First-principles data

Compound & Space group & Theory & Formation energy from the elements [eV atom⁻¹] \\
\hline
barium cerium(IV) phosphate & C2 & r2SCAN & -3.05 \\